Calculated properties

the study of a defect (r2SCAN, against HSE06's band edges) predicts that Be on Al's site in In5Al7S18 [P1] has a mid-gap defect formation energy in the most favourable chemical-potential limit of 0.66 eV.